DFT results

formula  space group  method  result
GdNaRb2F6  Fm-3m, #225  DFT-PBE  volume of the conventional unit cell (40 atoms) 750.0 Å³; volume per atom 18.75 Å³
Sn2CGe  P-4m2, #115  PBE+D3(BJ)  volume of the conventional unit cell 89.09 Å³; number of atoms in the cell 4
GaIn3As2PSb  Pm  DFT (r2SCAN)  volume of the conventional unit cell 223.8 Å³; number of atoms in the cell 8; volume per atom 27.97 Å³
YbPtC2O6  P-1, #2  DFT (r2SCAN)  volume of the conventional unit cell (10 atoms) 124.0 Å³
Ir2CsAs2  I4/mmm, #139  DFT (r2SCAN)  volume of the conventional unit cell 241.0 Å³; number of atoms in the cell 10
AlB2N3  Imm2, #44  DFT (LDA)  volume of the conventional unit cell 85.42 Å³; number of atoms in the cell 12; volume per atom 7.118 Å³
CaGeSeO6  P312, #149  SevenNet-0 (machine-learned potential)  volume of the conventional unit cell 108.5 Å³; number of formula units Z 1; volume per atom 12.06 Å³
Al2Cu2PtAg3  Fmmm, #69  hybrid DFT (HSE06)  volume of the conventional unit cell (32 atoms) 479.2 Å³
Ag2PtBa  R3m, #160  DFT (r2SCAN)  volume of the conventional unit cell (hexagonal axes) 310.8 Å³; number of atoms in the cell 12
CaHf2Pd3  P4/mmm  DFT (r2SCAN)  volume of the conventional unit cell 118.4 Å³; number of atoms in the cell 6; volume per atom 19.73 Å³
Rb2TiI2Br4  I4/mmm  r²SCAN+rVV10  volume of the conventional unit cell 618.3 Å³; number of formula units Z 2; volume per atom 34.35 Å³
Al5W2  P4/mbm, #127  DFT (r2SCAN)  volume of the conventional unit cell 226.8 Å³; number of formula units Z 2
NaBiIn4S8  R3m  r²SCAN+rVV10  volume of the conventional unit cell (hexagonal axes, 42 atoms) 1019 Å³
In3Ga2AsBi4  Imm2  PET-MAD-S 1.6 (machine-learned potential)  volume of the conventional unit cell 674.4 Å³; number of atoms in the cell 20; volume per atom 33.72 Å³
TeAsCl  P3m1, #156  HSE06+D3  volume of the conventional unit cell 80.37 Å³; number of atoms in the cell 3
WAlDyO6  Pna2_1, #33  DFT (r2SCAN)  volume of the conventional unit cell 394.9 Å³; number of atoms in the cell 36
BaP2  P21/c  r²SCAN+rVV10  volume of the conventional unit cell (18 atoms) 479.2 Å³; volume per atom 26.62 Å³
Ta2MnF12  R-3, #148  r²SCAN+U+rVV10  volume of the conventional unit cell (hexagonal axes, 45 atoms) 605.7 Å³
CsKNb2N4  F-43m  DFT (r2SCAN)  volume of the conventional unit cell (32 atoms) 696.6 Å³; volume per atom 21.77 Å³
MnRbSe2  I-4m2, #119  DFT (r2SCAN)  volume of the conventional unit cell (Z = 2) 227.4 Å³
RuSrSi  P4/nmm, #129  r²SCAN+rVV10  volume of the conventional unit cell (Z = 2) 137.9 Å³
FeRuBi2O6  R3, #146  DFT-PBEsol  volume of the conventional unit cell (hexagonal axes, Z = 3) 363.3 Å³
RuCuAl2  Cmmm  SevenNet-l3i5 (machine-learned potential)  volume of the conventional unit cell 391.4 Å³; number of formula units Z 6
Pu3Sn  P4mm  DFT (r2SCAN)  volume of the conventional unit cell (Z = 1) 103.7 Å³